DFT results

r2SCAN gives Ba₆Au₃O (barium gold oxide) (Cmc2₁) a mean Bader basin volume (Ba) of 36.1 Å³, a mean Bader basin volume (Au) of 52.9 Å³ and a mean Bader basin volume (O) of 19.9 Å³.
r2SCAN gives beta-tungsten a mean Bader basin volume (W) of 16.1 Å³.
r2SCAN gives Sc₅Pt₉Ge₇ (scandium platinum germanide) (P6̄) a mean Bader basin volume (Sc) of 11.0 Å³, a mean Bader basin volume (Pt) of 21.4 Å³ and a mean Bader basin volume (Ge) of 15.2 Å³.
r2SCAN predicts that the Sr-Ag-In compound SrAg₃In₂ (P6₃/mmc) has a mean Bader basin volume (Sr) of 21.0 Å³, a mean Bader basin volume (Ag) of 23.8 Å³ and a mean Bader basin volume (In) of 25.9 Å³.
r2SCAN gives the Cu-Au-Zn compound Cu₅Au₂Zn₅ (C2/m) a mean Bader basin volume (Cu) of 12.4 Å³, a mean Bader basin volume (Au) of 19.6 Å³ and a mean Bader basin volume (Zn) of 12.0 Å³.
r2SCAN gives Rh3Ir2Pt3 (Immm) a mean Bader basin volume (Rh) of 13.3 Å³, a mean Bader basin volume (Ir) of 14.5 Å³ and a mean Bader basin volume (Pt) of 15.4 Å³.
r2SCAN predicts that Rb₃GdSb₂O₆ (P3̄m1) has a mean Bader basin volume (Rb) of 25.3 Å³, a mean Bader basin volume (Gd) of 14.6 Å³, a mean Bader basin volume (Sb) of 27.6 Å³ and a mean Bader basin volume (O) of 16.7 Å³.
r2SCAN gives MnPS (P21/c) a mean Bader basin volume (Mn) of 9.8 Å³, a mean Bader basin volume (P) of 16.8 Å³ and a mean Bader basin volume (S) of 18.2 Å³.